Simulation summary

BaPbGa4O8 (Imm2); r2SCAN; electron effective mass along c: 1.4 m0; electron effective mass along the a axis: 2.0 m0; m_e* along b: 2.9 m0
C17H14ClNO2 (P-1); r2SCAN+rVV10; m_e* (6° from [100]): 1.7 m0; m_e* along b: 7.4 m0
C17H15BrN2O2 (P-1); r2SCAN+rVV10; electron effective mass m_e* at 12° from c: 11 m0; effective electron mass at 13° to the a* axis: 42 m0
BaZrSe3 (Pnma); r2SCAN+rVV10; m_e* along b: 0.38 m0; electron effective mass along the a axis: 1.2 m0; electron effective mass along c: 1.6 m0
C13H15NO3 (Cc); r2SCAN+rVV10; effective electron mass at 17° to the [101] direction: 21 m0; effective electron mass at 13° to the [10−1] direction: 31 m0; m_e* along b: 34 m0
Cu2CdSiTeS3 (Cm); r2SCAN; m_e* along b: 0.20 m0; electron effective mass at 9° from the normal to the ab plane: 0.22 m0; m_e* (9° from [100]): 0.24 m0
vanadium oxydifluoride (VOF2) (P1); r2SCAN+U; electron effective mass along the a axis: 0.83 m0; m_e* along b: 2.6 m0
K2CaCeSe4 (P2/m); r2SCAN+rVV10; m_e* along b: 12 m0
Cu3O2(AsO4) (Cmc2_1); r2SCAN; electron effective mass along c: 1.0 m0; electron effective mass along the a axis: 25 m0; m_e* along b: 43 m0
Ga3Al2P3S3 (Pmm2); r2SCAN; electron effective mass along c: 0.40 m0; m_e* along b: 0.49 m0; electron effective mass along the a axis: 0.75 m0
NaGaSbH (P3m1); r2SCAN; in-plane (ab) electron effective mass: 0.20 m0; electron effective mass along c: 0.44 m0
Ag2CdGeTeSe3 (Cm); r2SCAN+rVV10; m_e* along b: 0.056 m0; m_e* (13° from [100]): 0.079 m0; electron effective mass at 13° from the normal to the ab plane: 0.092 m0
Tl5AtCl4 (C2/m); r2SCAN+rVV10; effective electron mass at 8° to the [101] direction: 0.31 m0; m_e* along b: 0.34 m0; effective electron mass at 9° to the [10−1] direction: 0.35 m0
TbHoCl6 (C2); r2SCAN+rVV10; m_e* along b: 1.1 m0; effective electron mass at 8° to the [101] direction: 1.2 m0; effective electron mass at 13° to the [10−1] direction: 2.0 m0
PbSn(PO4)2 (P2_1/c); r2SCAN; m_e* (11° from [100]): 0.95 m0; electron effective mass at 11° from the normal to the ab plane: 1.9 m0; m_e* along b: 5.0 m0
RbMgUTe3 (P21/m); r2SCAN+rVV10; m_e* along b: 0.20 m0; m_e* (2° from [100]): 0.65 m0; electron effective mass at 2° from the normal to the ab plane: 5.1 m0
K2PuBr2Cl4 (C2/m); r2SCAN+rVV10; electron effective mass along the a axis: 12 m0; m_e* along b: 33 m0
Na7Fe3O8 (P-1); r2SCAN+U; conduction-band effective mass at 20° to the b direction: 0.57 m0; electron effective mass at 19° from the normal to the ab plane: 0.67 m0; effective electron mass at 17° to the a* axis: 0.72 m0
Cs2CeAcS4 (P2/m); r2SCAN+rVV10; electron effective mass at 16° from the normal to the ab plane: 0.99 m0; m_e* along b: 1.0 m0; m_e* (16° from [100]): 1.2 m0
KNaNp2Br8 (P-1); r2SCAN+rVV10; electron effective mass along c: 11 m0
NH4CrF4 (P4_2/mbc); r2SCAN+U+rVV10; in-plane (ab) electron effective mass: 0.92 m0
Na7BiO6 (C2/m); r2SCAN; m_e* along b: 0.39 m0; effective electron mass at 15° to the a* axis: 0.43 m0; electron effective mass m_e* at 15° from c: 0.46 m0
Rb2La2USe6 (C2/m); r2SCAN+rVV10; m_e* (4° from [100]): 34 m0; m_e* along b: 50 m0
Li2CeS3 (C2/c); r2SCAN; electron effective mass along c: 42 m0